Simulation summary

Compound; Space group; Theory; ∂P_a/∂T at constant strain at 300 K [MPa/K]; Thermal pressure coefficient along the b axis at 300 K [MPa/K]; ∂P_c/∂T at constant strain at 300 K [MPa/K]
CoRu; Pmma; r²SCAN; 8.5; 6.8; 7.2
strontium zirconium oxide (Sr2Zr7O16); R-3, rhombohedral; r²SCAN; 4.0; 4.0; 4.2
InGaO3; R-3; r²SCAN; 4.1; 4.1; 3.8
calcium nickel germanide (CaNiGe2); Cmcm, orthorhombic; r²SCAN; 3.3; 3.2; 3.6
Ba3ZnSb2O9; P63/mmc; r²SCAN; 4.5; 4.5; 3.8